Calculated properties

## SrHN (Pnma, No. 62)
hybrid DFT (HSE06) results
theoretical direct band gap: 3.174 eV

## CuAlSnSe$_4$ (I$\bar{4}$, No. 82), +2% biaxial strain in the (001) plane
LAK results
theoretical direct band gap: 1.192 eV

## ScGa$_2$N$_3$ (Amm2, No. 38)
DFT (PBEsol) results
theoretical direct band gap: 0.793 eV

## NaClF$_6$ (R$\bar{3}$, No. 148)
hybrid DFT (HSE06) results
theoretical direct band gap: 4.226 eV
direction-averaged hole mass m$_h$ (harmonic mean): 1.550 m_0

## Mg$_2$Cd$_5$STe$_6$ (Cm, No. 8)
hybrid DFT (HSE06) results
theoretical direct band gap: 1.772 eV

## ZnGaNO (Pca2$_1$, No. 29), -1.5% uniaxial strain along [100]
DFT (PBEsol) results
theoretical direct band gap: 1.216 eV

## ordered AgAl$_{0.5}$Ga$_{0.5}$Se$_2$ (I$\bar{4}$, No. 82), +1.6% biaxial strain in the (001) plane
DFT (LDA) results
theoretical direct band gap: 0.560 eV

## In$_7$P$_3$As$_4$ (R3m, No. 160)
r²SCAN+rVV10 results
theoretical direct band gap: 0.320 eV